DFT results

A complex of Ga at the Si position and O at the C position (Ga_Si–O_C) in 4H-silicon carbide was studied in HSE06, where its charge-state transition level (+1/0) referenced to the VBM equals 2.77 eV, its charge-state transition level (+1/0) under the CBM equals 0.37 eV, its charge-state transition level (0/-1) referenced to the VBM equals 2.95 eV and its charge-state transition level (0/-1) under the CBM equals 0.19 eV.
Within r²SCAN shifted to the HSE06 gap, Ba4Sb6O19 [I23] is found to have a direct absorption edge (α = 10 μm⁻¹) of 5.13 eV, a direct-transition absorption coefficient α(589 nm) of 0.00 per μm and an ideal PCE at 0.5 μm absorber thickness (direct transitions only) of 0.5 %.
ZrCu2Al2 intermetallic [P4/nmm] was studied in r2SCAN, where its reflection dip wavelength λ_dip equals 500 nm and its reflectivity at the dip equals 44 %.
The (110) facet of manganese zinc nitride MnZn2N3 [Cmc2_1] (9.4-Å-thick slab) was studied in r2SCAN (remark: not the ground state), where its surface energy equals 1.57 J/m2.
Within r2SCAN, Pd2Se [C2/c] is found to have a CIELAB lightness L* of 83, an a* value of 0.00, a b* coordinate in CIELAB colour space of 3 and a CIELAB chroma of 3.
Within r2SCAN, the calcium gold germanide Ca4Au5Ge2 [P2/m] is found to have a Ca 3d contribution to N(E_F) in states per eV per Ca atom of 0.30, an Au 5d contribution to N(E_F) in states per eV per Au atom of 0.071, a Ge 4s contribution to N(E_F) in states per eV per Ge atom of 0.035 and a Ge 4p contribution to N(E_F) in states per eV per Ge atom of 0.50.
Interstitial Se in wurtzite BeSe [P63mc] was studied in HSE06, where its charge-state transition level (+2/+1) referenced to the VBM equals 0.27 eV, its charge-state transition level (+2/+1) under the CBM equals 3.86 eV, its charge-state transition level (+1/0) referenced to the VBM equals 0.49 eV, its charge-state transition level (+1/0) under the CBM equals 3.63 eV, its charge-state transition level (0/-2) referenced to the VBM equals 2.95 eV and its charge-state transition level (0/-2) under the CBM equals 1.17 eV.
Na3ScBr6 [P-31c] was studied in r²SCAN+rVV10, where its bulk-to-shear modulus ratio equals 2.58, its longitudinal speed of sound equals 2.98 km/s, its shear-wave speed c_s equals 1.51 km/s, its average acoustic velocity equals 1.69 km/s, its Debye characteristic temperature equals 163 K and its minimal lattice thermal conductivity (k_min) equals 0.35 W/m·K.
Within r2SCAN, Pd7Au5 intermetallic [C2/m] is found to have a reflectivity at 450 nm of 57 %, a reflectivity at 550 nm of 61 %, a reflectivity at 633 nm of 63 % and a reflectivity at 650 nm of 63 %.
Within r²SCAN with HSE06 band edges, antisite W on the Sn sublattice (W_Sn) in copper tin tungsten selenide Cu6SnWSe8 [F-43m] (Δμ at the growth limit of lowest defect ΔH_f) (remark: further charges may be stable) is found to have a formation energy with the Fermi level at midgap of 1.05 eV.
Within r²SCAN-L, AuBi [P63/mmc] is found to have an E_f of -0.01 eV/atom.
Within AMSET (on r²SCAN's bands), boron suboxide [R-3m] is found to have a μ_e in the photodiode of 8582.6 cm²/(V s) and a μ_p in the photodiode of 3496.4 cm²/(V s).
ordered W0.5Mo0.5S2 [Amm2] was studied in r²SCAN and r²SCAN+rVV10 (remark: signs depend on the cell's orientation), where its ionic contribution to the electro-optic coefficient r13 equals -0.08 pm/V, its ionic contribution to the electro-optic coefficient r51 equals -0.07 pm/V, its ionic contribution to the electro-optic coefficient r33 equals 0.12 pm/V, its ionic contribution to the electro-optic coefficient r23 equals 0.04 pm/V and its ionic contribution to the electro-optic coefficient r42 equals 0.01 pm/V.
Fe2RhPt3 [Cmmm] was studied in r2SCAN, where its computed electronic band gap equals 0.00 eV.
Within r2SCAN, Ti2GeN [P63/mmc] is found to have a modulus of elasticity in shear of 95 GPa and a modulus of elasticity in tension of 242 GPa.
RbH2SeI [Pmma] was studied in r²SCAN+rVV10 shifted to the HSE06 gap, where its index of refraction along a at a wavelength of 589 nm equals 1.68, its index of refraction along b at a wavelength of 589 nm equals 1.84 and its RI at 589 nm (along c) equals 1.85.
The F self-interstitial (F_i) in barium hexafluoroplumbate [R-3] (Δμ at the growth limit of lowest defect ΔH_f) was studied in r²SCAN with HSE06 band edges, where its formation energy with the Fermi level at midgap equals 2.08 eV.